Calculations on GaAlSb2 in I-42d with r²SCAN yield a dimensionless Fröhlich hole–LO-phonon coupling strength of 0.090 and a Frohlich parameter (electron) of 0.068.

With r²SCAN, we obtain for MgZnSe2 in P-4m2 a dimensionless Fröhlich hole–LO-phonon coupling strength of 1.3 and a Frohlich parameter (electron) of 0.55.

Calculations on scheelite-type YVO4 in I4_1/a with r²SCAN yield a dimensionless Fröhlich hole–LO-phonon coupling strength of 3.8 and a Frohlich parameter (electron) of 4.4.

Calculations on TlDyP2Se6 in P2_1 with r²SCAN yield a dimensionless Fröhlich hole–LO-phonon coupling strength of 1.7 and a Frohlich parameter (electron) of 2.0.